| compound | symmetry | system | theory | RPBE ΔE_ads(*O) [eV] | RPBE ΔE_ads(*N) [eV] | DFT-RPBE ΔΔE_ads(N − O) [eV] |
|---|---|---|---|---|---|---|
| D019 WIr3 | P6_3/mmc | (0001) face | RPBE | -0.70 | -0.41 | 0.295 |